Calculated properties

r²SCAN gives SbB3O6 (C2, monoclinic) a highest phonon frequency of 1530 cm-1, a highest longitudinal phonon frequency at gamma of 1530 cm-1, a mean phonon frequency of 612 cm-1, a Debye temperature of the mean phonon frequency of 1174 K, a widest phonon gap of 82 cm-1 and a zero point energy of 113.8 meV/atom. r²SCAN predicts that CaPd2Ga3 (P6/mmm, hexagonal) has a states at the Fermi level per eV per atom of its element (Ca 3d) of 0.34, a states at the Fermi level per eV per atom of its element (Pd 4d) of 0.18, a states at the Fermi level per eV per atom of its element (Ga 4s) of 0.061 and a states at the Fermi level per eV per atom of its element (Ga 4p) of 0.32. r²SCAN predicts that MgSc2O4 (Fd-3m, cubic) has an elastic constant (C11) of 236 GPa, an elastic constant (C12) of 116 GPa and an elastic constant (C44) of 98.5 GPa. r²SCAN predicts that Y3ScAs4 (Cmmm, orthorhombic) has a nearest neighbours (Sc–As) of 2.82 Å and a nearest neighbours (Y–As) of 2.87 Å. r2SCAN with HSE06's shift predicts that glassy Te47S35Ge18 (remark: a learned potential made the glass; this method failed a lab check: Tauc gap, between like materials) has a calculated Tauc gap of 0.870 eV. r2SCAN+rVV10 with HSE06 band edges gives the ZnSnP2(110) (I-42d)/CuBr(110) (F-43m) heterojunction (remark: not checked against measurements) a valence offset (film less substrate) of 0.22 eV and a conduction offset (film less substrate) of -0.25 eV. r2SCAN+rVV10 gives GeO2(01-11) (P3_121) deposited on Al2O3(01-12) (R-3c), fit 2 a shortest distance across of 1.75 Å. HSE predicts that Li2AgSbBr6 (R3, rhombohedral) has a calculated band gap of 3.2 eV. r²SCAN gives anticotunnite Cs2Se a volume of 45 Å³ per atom. r2SCAN+U predicts that BiCrO3 (C2/c, monoclinic) has a formation energy of -1.9 eV per atom. r²SCAN predicts that VCrCoPt (Pmmm) has a nearest neighbours (Cr–Pt) of 2.64 Å and a nearest neighbours (V–Co) of 2.64 Å. r²SCAN gives MgNb2Co2 (P4/mbm, tetragonal) a Neel temperature of 314 K and a mean field temperature of 410 K. r2SCAN with HSE06 band edges gives a Fe atom occupying a Cu lattice site in sulvanite Cu3VS4 (optimal growth conditions for forming the defect) a formation energy with Fermi level at valence band top (charge +1) of -0.21 eV, a formation energy with Fermi level at valence band top (charge 0) of 0.05 eV and a formation energy with Fermi level at valence band top (charge -1) of 1.93 eV. r2SCAN+rVV10 predicts that Sr3SnSe4 (P4/mmm) has a bulk modulus of 48 GPa. r²SCAN gives V3CoRh2 (Cmmm, orthorhombic) a formation energy of -0.3 eV per atom. r²SCAN predicts that CaNi6Sn6 (Immm) has an interband ε2 (3 eV) of 16 and an interband ε2 (5 eV) of 11.